DFT results

r2SCAN predicts that MnGe4S2Se3 (R3m, #160) (remark: not the ground state) has a maximum local spin moment of 4.428 μ_B. r2SCAN+rVV10 gives the (10-10) facet of Cs2SrMnBr6 (P-3m1, #164) (film thickness 6.7 Å) a maximum local spin moment of 4.606 μ_B. PBEsol predicts that Cs2RuF2IBr3 (Fmm2, #42) has a maximum local spin moment of 1.514 μ_B. TM gives LiCaUF8 (I-4, #82) a maximum local spin moment of 1.010 μ_B. r2SCAN gives Na6CrFeSi2C2O14 (Pm, #6) (+0.75% [010]/[100] shear strain) (remark: not the ground state) a maximum local spin moment of 4.011 μ_B, an energy relative to the unstrained structure of 0.069 meV/atom and a shearing stress of 0.260 GPa. r2SCAN predicts that sanguite (KCuCl3) (P21/c) (remark: not the ground state) has a maximum local spin moment of 0.553 μ_B. r2SCAN+D3(BJ) gives VHgBr4 (C2/m, #12) (remark: not the ground state) a maximum local spin moment of 2.635 μ_B. r2SCAN gives H4MnAs3NS6 (R3, #146) (+2.25% (0001) biaxial strain) a maximum local spin moment of 4.460 μ_B, an energy relative to the unstrained structure of 3.678 meV/atom and an average in-plane stress (σ_xx + σ_yy)/2 (tensile > 0) of 1.354 GPa. HSE06 gives VSe (P63/mmc, #194) (+2% (0001) biaxial strain) (remark: not the ground state) a maximum local spin moment of 2.754 μ_B, an energy relative to the unstrained structure of 7.296 meV/atom and an average in-plane stress (σ_xx + σ_yy)/2 (tensile > 0) of 2.957 GPa. PBEsol predicts that MgMn2O4 (Fddd, #70) has a maximum local spin moment of 3.211 μ_B. BLYP predicts that Ba2LaFeO6 (Fm-3m, #225) (remark: not the ground state) has a maximum local spin moment of 2.443 μ_B. RS-DDH predicts that CsGdO2 (P63/mmc, #194) has a maximum local spin moment of 6.843 μ_B. PBEsol+SOC predicts that AgCuAsO4 (I-4) has a maximum local spin moment of 0.530 μ_B and a highest atom-resolved orbital moment m_L in absolute value of 0.112 μ_B. r2SCAN gives a neutral Ca vacancy in CaMoSiO5 (C2/c, #15) (supercell of 32 atoms) a maximum local spin moment of 0.800 μ_B. r2SCAN+rVV10 gives MnTa2O6 (C2/m) a maximum local spin moment of 4.328 μ_B.